Computed values

| Crystal | Space group | System | Method | Cleavage energy [J/m2] |
|---|---|---|---|---|
| trigonal Ge2Sb2Se5 | No. 164 | free-standing 2D crystal, 1 layer thick | r²SCAN+rVV10 | 0.30 |
| PbSiCTe | R3m | sheet, 1 layer | rVV10 | 0.27 |
| tetragonal SnCuO2 | No. 99 | free-standing 2D crystal, 3-layer-thick film | PBE+D3(BJ) | 0.39 |
| ε-InSe | - | free-standing 2D crystal, 2-layer-thick film | PBE+D3(BJ) | 0.32 |
| rhombohedral Ga2SeS | No. 160 | free-standing 2D crystal, 3-layer-thick film | PBE+D3(BJ) | 0.31 |
| hexagonal InGaSe2 | No. 186 | free-standing 2D crystal, 3-layer-thick film | PBE+D3(BJ) | 0.31 |
| monoclinic YCBr | No. 12 | free-standing 2D crystal, 1 layer thick | vdW-DF-cx | 0.25 |
| trigonal HfSTe | No. 156 | free-standing 2D crystal, 3-layer-thick film | PBE+D3(BJ) | 0.45 |
| monoclinic Bi2SbGaTe6 | No. 8 | free-standing 2D crystal, 1 layer thick | rev-vdW-DF2 | 0.37 |
| monoclinic InGaSeTe | No. 8 | free-standing 2D crystal, 2-layer-thick film | PBE+D3(BJ) | 0.28 |
| orthorhombic Sn3ZnO4 | No. 25 | free-standing 2D crystal, 3-layer-thick film | MACE-MPA-0+D3(BJ) (machine-learned potential) | 0.48 |
| orthorhombic GaSBr | No. 59 | free-standing 2D crystal, 1 layer thick | PBE+D3(BJ) | 0.25 |